First-principles data

With r2SCAN+U, we obtain for Rb2PaNp3O12 (P-1) a magnetic moment of 0.11 μ_B/atom.
With r²SCAN, we obtain for CrFeCo₁₄ (P4/mmm) a magnetic moment of 1.55 μ_B/atom.
With r²SCAN, we obtain for Zr₃TiZn₈ (P3m1) a magnetic moment of 0.39 μ_B/atom.
Calculations on LiAg₂VO₄ (Pmn2₁) with r²SCAN yield a magnetic moment of 0.00 μ_B/atom.